Calculated properties

| compound | space group | case | method | remark | result |
|---|---|---|---|---|---|
| Au2Pb on 4H-SiC(0001) | - | - | r2SCAN with HSE06 band edges | this method failed its lab check | n-type Schottky barrier 1.63 eV; p-type Schottky barrier 1.51 eV |
| Pd4PtFeMn4 | P4mm | in the unit cell of Mn4FePtNi4 | PBEsol | - | elastic stiffness constant C44 171.5 GPa; maximum atom-resolved spin moment 3.649 μB |